InCu2Ni (F-43m, no. 216) was studied in MACE-MPA-0 (machine-learned potential), where its bulk modulus equals 126 GPa.
K2Mg2SbP (Imma) was studied in DFT-LDA, where its bulk modulus equals 30 GPa.
ordered LaSb0.5As0.5 (I4_1/amd, no. 141) was studied in r2SCAN meta-GGA, where its bulk modulus equals 61 GPa.
Be8Ni (I4/mmm, no. 139) was studied in r2SCAN meta-GGA, where its bulk modulus equals 139 GPa.
Within MACE-MPA-0+D3(BJ) (machine-learned potential), KRbSn2O3 (R-3m) is found to have a bulk modulus of 25 GPa.
Th2PO2I (P4mm, no. 99) was studied in MACE-MPA-0 (machine-learned potential), where its bulk modulus equals 33 GPa.
Within MACE-MPA-0 (machine-learned potential), Mo3RuN4 (P-6m2, no. 187) is found to have a bulk modulus of 352 GPa.
In experiments on CdSe (P63mc), the bulk modulus is 53 GPa. zinc-blende CdSe (F-43m) was studied in DFT-LDA, where its bulk modulus equals 58 GPa.